DFT results

CsCrF3 (space group I4/mcm) / r²SCAN+U / conventional cell volume (Z = 4) 337.6 Å³
FrRb3TeSe (space group I212121) / PET-MAD-S 1.6 (machine-learned potential) / conventional cell volume 1188 Å³ / number of atoms in the cell 24 / volume per atom 49.51 Å³
InVSe3 (space group P21/m) / r2SCAN / conventional cell volume (Z = 2) 241.2 Å³
Pt4NbW3 (space group I4/mmm) / optPBE-vdW / conventional cell volume 254.8 Å³ / number of atoms in the cell 16 / volume per atom 15.92 Å³
AlGa$_{3}$SnSb$_{2}$Te (space group Cm) / PBEsol0+SOC / conventional cell volume (Z = 2) 458.1 Å³
KB$_{3}$S$_{5}$ (space group P1) / MACE-MPA-0 (machine-learned potential) / conventional cell volume (Z = 1) 194.2 Å³
Nb$_{2}$Ni$_{2}$Pd (space group P4/mbm) / r2SCAN / conventional cell volume (Z = 2) 144.1 Å³
MnVSe$_{3}$F (space group P3m1) / r²SCAN+rVV10 / conventional cell volume 1484 Å³ / number of atoms in the cell 78
Ca2LaNbO6 (space group P21/c) / MACE-MPA-0 (machine-learned potential) / conventional cell volume (Z = 2) 287.1 Å³ / volume per atom 14.36 Å³
AgGe$_{2}$SbTe$_{4}$ (space group R$\bar{3}$m) / r²SCAN+rVV10 / conventional cell volume (hexagonal axes, Z = 3) 652.8 Å³ / volume per atom 27.20 Å³
Zn$_{3}$Te$_{2}$Se (space group Cc) / r²SCAN+rVV10 / conventional cell volume (Z = 4) 626.9 Å³ / volume per atom 26.12 Å³
Cd2Zn4S2TeSe3 (space group C2) / PBEsol / conventional cell volume 575.0 Å³ / number of formula units Z 2
Cs$_{2}$AgMnCl$_{6}$ (space group Fm$\bar{3}$m) / r²SCAN+U+rVV10 / conventional cell volume 1051 Å³ / number of formula units Z 4 / volume per atom 26.28 Å³
Sn4SeS5 (space group Pm) / rVV10 / conventional cell volume 245.7 Å³ / number of formula units Z 1 / volume per atom 24.57 Å³
La$_{2}$CoInO$_{6}$ (space group P2$_{1}$/c) / r²SCAN+U / conventional cell volume (20 atoms) 250.0 Å³ / volume per atom 12.50 Å³
RhTeS$_{2}$ (space group C2/m) / HISS / conventional cell volume (Z = 2) 165.7 Å³
InCu$_{4}$Sn (space group F$\bar{4}$3m) / r2SCAN / conventional cell volume 360.4 Å³ / number of formula units Z 4 / volume per atom 15.02 Å³
Ti$_{2}$Nb$_{3}$Ni$_{5}$ (space group P4/mmm) / PET-OMat-S (machine-learned potential) / conventional cell volume 141.0 Å³ / number of formula units Z 1 / volume per atom 14.10 Å³
Na$_{2}$AuAs (space group Cmcm) / revPBE+D3(BJ) / conventional cell volume (16 atoms) 338.4 Å³ / volume per atom 21.15 Å³
NaMgAlH$_{6}$ (space group R3) / r2SCAN / conventional cell volume (hexagonal axes) 283.5 Å³ / number of formula units Z 3
ErMo$_{3}$ (space group P2$_{1}$/m) / r2SCAN / conventional cell volume 1524 Å³ / number of formula units Z 20
CsLaNb$_{2}$O$_{7}$ (space group Pmc2$_{1}$) / r2SCAN / conventional cell volume (22 atoms) 343.9 Å³
Sc$_{11}$Mg$_{13}$ (space group Cmmm) / r2SCAN / conventional cell volume 1115 Å³ / number of formula units Z 2
Ag2InSbSe4 (space group Ama2) / r2SCAN / conventional cell volume (32 atoms) 920.1 Å³
La$_{2}$LiAuIn$_{4}$ (space group Amm2) / PBEsol / conventional cell volume 385.4 Å³ / number of atoms in the cell 16
Ca$_{4}$SiAs (space group I4mm) / r²SCAN+rVV10 / conventional cell volume 327.8 Å³ / number of atoms in the cell 12
NaLaS$_{2}$ (space group I4$_{1}$/amd) / PBE+D3 / conventional cell volume (16 atoms) 404.8 Å³ / volume per atom 25.30 Å³
V2Sb (space group I4/mmm) / r2SCAN / conventional cell volume 219.4 Å³ / number of formula units Z 4
ZrAuCd$_{2}$ (space group P4/mmm) / optB88-vdW / conventional cell volume (Z = 1) 82.22 Å³ / volume per atom 20.55 Å³
Sn$_{5}$C$_{4}$Ge (space group P3m1) / PBEsol / conventional cell volume 183.4 Å³ / number of formula units Z 1
MgAl$_{2}$S$_{4}$ (space group R$\bar{3}$m) / HSE06+D3 / conventional cell volume (hexagonal axes, 21 atoms) 414.3 Å³ / volume per atom 19.73 Å³
CaMnCoP2 (space group I-4m2) / PBEsol / conventional cell volume (Z = 2) 140.2 Å³ / volume per atom 14.02 Å³